Calculated properties

At the r2SCAN level, Y5Sn13 [Immm] shows an electrons per atom (filled shells, Y 4d) of 2.3, a band centre from the Fermi level (filled shells, Y 4d) of -2.30 eV, an electrons per atom (filled shells, Sn 5s) of 1.4, a band centre from the Fermi level (filled shells, Sn 5s) of -7.24 eV, an electrons per atom (filled shells, Sn 5p) of 2.6 and a band centre from the Fermi level (filled shells, Sn 5p) of -2.84 eV.